Crystal, Space group, System, Method, Remark, Result, measured
HoGaBr6, #2, -, r2SCAN+rVV10, -, D_calc 4.47 g/cm^3; energy relative to the most stable decomposition products 4 meV atom⁻¹, -
V0.25In1.75O3, R-3c, random alloy, HSE, -, calculated band-gap energy 1.51 eV, -
GdMn3V4O12, R-3, -, r2SCAN+U, -, V/N 10.3 Å3/atom, -
beryllium telluride, #216, uniaxial strain ε = +0.75% along [001], HSE, -, calculated band-gap energy 2.68 eV, "unstrained BeTe (zinc blende, F-43m): band gap = 2.8 eV (300 K, indirect, optical reflection)"
Ba4Mn3ZrO12, #166, -, r2SCAN+U, -, single-crystal elastic constant C11 241 GPa; single-crystal elastic constant C12 78.0 GPa; single-crystal elastic constant C13 71.6 GPa; single-crystal elastic constant C33 283 GPa; single-crystal elastic constant C44 45.1 GPa; single-crystal elastic constant C14 -0.3 GPa, -
Sm2MgGe2, #127, -, r²SCAN, -, real dielectric function ε1(633 nm) 12; imaginary part of the dielectric function at 633 nm 18, -
Na3CdIn3Cl8, R-3m, -, r2SCAN+rVV10, -, V/N 27.2 Å3/atom, -
Pb(N3)Br, #62, -, r²SCAN, -, lead electric field gradient (Vzz) 7.27 ×10²¹ V/m²; asymmetry parameter η of the Pb EFG tensor 0.70; bromine electric field gradient (Vzz) -10.3 ×10²¹ V/m²; asymmetry parameter η of the Br EFG tensor 0.08; absolute value of eQV_zz/h at the bromine nucleus 76.5 MHz; highest pure quadrupole resonance frequency of bromine 38.3 MHz, -
barium aluminum tantalate, #225, uniaxial strain ε = +0.5% along [001], HSE06+BSE, -, electron–hole binding energy of the lowest direct excitonic state 0.743 eV; n(589 nm) with excitonic effects 2.246, -
Sn3Se4Te2, #156, -, r2SCAN+D3(BJ), -, E_f -0.09 eV atom⁻¹, -
AsSeI, #14, T = 300 K, r2SCAN+rVV10, -, median group velocity vg of the heat carriers in the most thermally resistive direction 0.81 km/s; median heat-carrier lifetime in the least thermally conductive direction 16 ps, -
Ba2Cu3AgO4, C2/m, -, r²SCAN, -, E_f -1.45 eV atom⁻¹, -
In4Al2N3P3, #8, "S on the P site (S_P) (next to 2 Al and 2 In), substituted fraction x = 1/9", GGA-PBEsol, -, substitutional energy -1.32 eV, -
Sn2TeSe6, C2/m, "Se on Sn's site, in the growth that favours it most", r2SCAN+rVV10 with HSE06 band edges, further charges may be stable, defect formation energy with EF halfway between the VBM and CBM 0.62 eV, -
RbTl2HCl4, #42, -, r2SCAN+rVV10, -, n-type DOS effective mass 0.75 m_0; 300 K effective density of conduction-band states NC 1.6e+19 cm⁻³; splitting between the lowest and second-lowest conduction bands 0.36 eV; hole mass 0.52 m_0; valence-band density-of-states effective mass 0.91 m_0; effective density of states at the valence band edge at room temperature 2.2e+19 cm⁻³, -
4H-SiC, P63mc, "K on C's site, site 2b at 1/3 2/3 0.44", DD-RSH-CAM, further charges may be stable, "zero-phonon line for hole capture in charge state +1 1.73 eV; E_rel (h⁺ capture at q = +1) 0.20 eV; ⟨ħω⟩ (h⁺ capture, initial q = +1) 86 meV; lower limit on the Huang–Rhys factor for hole capture by a center of charge +1 2.4; classical barrier height Eb for nonradiative h⁺ capture at q = +1 2.85 eV; luminescence peak if a centre of charge +1 captures a hole radiatively 1.53 eV", -
TiPt8 on Ga2AsP(001), -, -, r2SCAN with HSE06 band edges, this method failed its lab check, n-type barrier height 1.19 eV; p-type barrier height 0.62 eV, -
Mg8Pd2Zn, Cm, -, r²SCAN, -, width of the energy range where the principal components of Re ε differ in sign 0.00 eV; ⟨ε2^inter⟩ (800–2500 nm) 43, -
P-4m2 InGaSb2(100) [zincblende (110)] covered by I-42d copper indium diselenide (101), -, -, r2SCAN+rVV10, -, work of interfacial separation 0.684 J/m²; shortest nearest-neighbour distance across the interface 2.67 Å; interfacial dipole 0.583 eV, -
TiTa4Fe5, #123, "+2.4% equibiaxial strain in (001), other strain components zero", GGA-PBEsol, doubtful, net spin moment 0.36 Bohr magnetons per atom, -
LaNiTeO6, #5, -, r2SCAN+U, -, Curie temperature TC 11 K; molecular-field ordering temperature 17 K; asymptotic Curie temperature 17 K; energy width of the spin-wave spectrum 14 meV; Dsw 29 meV Å²; micromagnetic exchange constant 0.10 pJ/m, -
(0001)-oriented Ni11AuSn4Te8 surface, #194, -, the study of adsorption in HSE06+D4 (starting from r2SCAN's structures), -, COOH adsorption energy (HSE06+D4) -0.39 eV; HCOO adsorption energy (HSE06+D4) -0.63 eV; HSE06+D4 adsorption energy difference (COOH minus HCOO) 0.24 eV, -
TlSbO4, #65, -, r²SCAN, -, thallium electric field gradient (Vzz) 19.9 ×10²¹ V/m²; asymmetry parameter η of the Tl EFG tensor 0.11; antimony electric field gradient (Vzz) 12.6 ×10²¹ V/m²; asymmetry parameter η of the Sb EFG tensor 0.60; absolute value of eQV_zz/h at the antimony nucleus 165 MHz; highest pure quadrupole resonance frequency of antimony 46.6 MHz, -
Ba2Cr2Ti4O13, C2/m, -, r2SCAN+U, -, spacing between the uppermost valence band and the next one of like spin 0.00 eV, -
MnRhBe2, #225, -, r²SCAN, -, "imaginary part of the interband dielectric function averaged over 800–2500 nm 17.3; volume-normalized absorption cross-section of a small spherical particle in water, averaged over λ = 700–1350 nm 6.9 μm² per μm³; volume-normalized absorption cross-section of a small spherical particle in water, averaged over λ = 400–700 nm 17.2 μm² per μm³", -
CaAuCdIn, #36, -, r²SCAN, -, n(Au 5d) per atom summed over filled states 9.7; mean energy of the filled gold 5d states measured from the Fermi level -4.99 eV; n(Cd 4d) per atom summed over filled states 10; mean energy of the filled cadmium 4d states measured from the Fermi level -9.19 eV; n(In 5s) per atom summed over filled states 1.5; mean energy of the filled indium 5s states measured from the Fermi level -5.64 eV, -
Pca21 HfO2(100) on Cmcm MgTi2O5(110), -, -, r2SCAN+rVV10, -, work of interfacial separation 1.58 J/m²; shortest nearest-neighbour distance across the interface 1.88 Å; interfacial dipole 1.13 eV, -
Ti4C2SeS, P-6m2, -, r²SCAN, -, wavelength of the reflectance dip 440 nm; reflectance at the dip 33 %, -
Li4Al3Ge3O12I, P-43n, at 600 K, r²SCAN, -, wavenumber below which vibrational modes carry 50% of the heat current 36 cm-1; wavenumber below which vibrational modes carry 90% of the heat current 122 cm-1, -
Ra3SrCa2Mo2O12, P-4m2, -, r²SCAN, -, E_hull 21 meV atom⁻¹; E_coh per atom 5.67 eV atom⁻¹; D_calc 6.82 g/cm^3; E_form (SOC) -2.881 eV atom⁻¹, -
FeGaTeO6, #163, -, r2SCAN+U, without LO-TO splitting, top zone-centre optical mode 740 cm-1, -
Ag2FeNpO6, #12, -, r2SCAN+U, -, E_f -1.70 eV atom⁻¹, -